Simulation summary

## Sc₄Ti₃O₁₂ (space group P1̄), gap: HSE06, wavelength: 589, thickness: 500
r2SCAN with independent particles and HSE06's gap results
spread in the absorption edge across light polarizations: 0.06 eV
absorption coefficient at 589 nm: 0.00 per μm
theoretical maximum solar cell efficiency for a film 500 nm thick: 0.0 %
ε_∞ (IPA): 4.80
V_d: 27.1

## chalcopyrite magnesium silicon arsenide
r2SCAN with independent particles and HSE06's gap results
spread in the absorption edge across light polarizations: 0.23 eV
ε_∞ (IPA): 8.60

## Ag₂CdSiTe₄ (space group I4̄)
r2SCAN with independent particles and HSE06's gap results
spread in the absorption edge across light polarizations: 0.05 eV
ε_∞ (IPA): 8.43
theoretical maximum solar cell efficiency for a film 500 nm thick: 27.3 %
absorption coefficient at 589 nm: 4.65 per μm

## Li₂Sr₅Ca₁₀Si₄S₁₈ (space group R3̄m)
r2SCAN+rVV10 with independent particles and HSE06's gap results
spread in the absorption edge across light polarizations: 2.24 eV
ε_∞ (IPA): 5.15
theoretical maximum solar cell efficiency for a film 500 nm thick: 26.0 %
absorption coefficient at 589 nm: 1.29 per μm

## BaNb₂O₄ (space group Pmmn)
r2SCAN+rVV10 with independent particles and HSE06's gap results
spread in the absorption edge across light polarizations: 0.39 eV
ε_∞ (IPA): 7.67
theoretical maximum solar cell efficiency for a film 500 nm thick: 28.0 %
absorption coefficient at 589 nm: 6.50 per μm

## YCu₂O₄ (space group C2/c)
r2SCAN+U with independent particles and r2SCAN+U's gap results
spread in the absorption edge across light polarizations: 0.22 eV
ε_∞ (IPA): 7.82
absorption coefficient at 589 nm: 13.26 per μm

## potassium ditelluride (space group Pbam)
r2SCAN+rVV10 with independent particles and HSE06's gap results
spread in the absorption edge across light polarizations: 1.17 eV
ε_∞ (IPA): 6.57
theoretical maximum solar cell efficiency for a film 500 nm thick: 12.7 %
absorption coefficient at 589 nm: 0.11 per μm